Simulation summary

| Compound | Case | Method | Seebeck coefficient with 10¹⁹ holes per cm³ at 600 K by AMSET [μV/K] | Peak power factor with holes at 600 K by AMSET [μW/(cm K²)] | Peak power factor with holes at 600 K by AMSET along the best axis [μW/(cm K²)] | Ratio of the best axis's peak power factor with holes at 600 K by AMSET to the worst axis's at that doping | Peak figure of merit with holes at 600 K for an assumed lattice |
|---|---|---|---|---|---|---|---|
| chalcopyrite silver aluminium telluride | temperature: 600, bands: hse06, carriers: holes, doping: 19 | AMSET without the carriers' screening of phonons (r²SCAN's bands fitted to HSE06's, with spin-orbit coupling) | 356 | 16.2 | 17.0 | 1.2 | 0.54 |